Simulation summary

Compound  Space group  Theory  Complexity factor of the holes in HSE06  Hole mass in HSE06, in the lightest direction [mₑ]  Hole mass in HSE06, in the heaviest direction [mₑ]  Least vertical distance from the holes' band to the next, near its edge, in HSE06 [eV]  Assured complexity factor of the holes in HSE06  Assured density-of-states mass of the holes in HSE06 [mₑ]
Al2GeSe  Pmc21  HSE06  4.9  0.16  5.45  0.21  4.9  1.19